Computed values

crystal; space group; theory; result
SrCa3Al3Si5; P3m1; r²SCAN; "volume of the conventional unit cell 269.9 Å³; number of atoms in the cell 12"
CdTi(PO4)2; C2/m; r²SCAN; "unit-cell volume 290.4 Å³; number of atoms in the cell 24"
KYMo2O8; Pbcn; r²SCAN; "volume of the unit cell 743.5 Å³; number of atoms in the cell 48"
Al6P2As3Sb; P-4m2; r2SCAN+D3(BJ)-ATM+SOC; "unit-cell volume 273.7 Å³; number of atoms in the cell 12"
B2NP; I-42d; WC; "cell volume V (16 atoms) 136.1 Å³; volume per atom 8.509 Å³"
SiGe; C2/m; PET-OMat-S (machine-learned potential); "volume of the conventional unit cell 351.2 Å³; number of atoms in the cell 16"
InGaSb2; F-43m; GGA-PBEsol; "cell volume V 2010 Å³; number of formula units Z 16; volume per atom 31.41 Å³"
NaBiW2O8; I-4; HSE; "cell volume 320.9 Å³; number of atoms in the cell 24"
In2STe2; P2/m; LDA; unit cell volume (10 atoms) 264.8 Å³
hexagonal Laves phase LaOs2; -; r²SCAN; "cell volume V 230.6 Å³; number of atoms in the cell 12; volume per atom 19.22 Å³"
InGaZnO4; R3m; LDA; unit cell volume (hexagonal axes, 21 atoms) 238.8 Å³
LaHgGa; P63/mmc; PET-OMAD-S (machine-learned potential); cell volume (6 atoms) 145.1 Å³
MnPt12Sn3; P4/mmm; r²SCAN; "unit cell volume 255.7 Å³; number of formula units Z 1; volume per atom 15.98 Å³"
HfZrCN; P3m1; GGA-PBE; "unit cell volume 49.59 Å³; number of formula units Z 1; volume per atom 12.40 Å³"
MgBi2HfO6; R3; r2SCAN+D3(BJ)-ATM; unit-cell volume (hexagonal axes, Z = 3) 401.8 Å³
Ag2SnTeSe2; Cmc21; r2SCAN+rVV10; "volume of the conventional unit cell 699.8 Å³; number of atoms in the cell 24"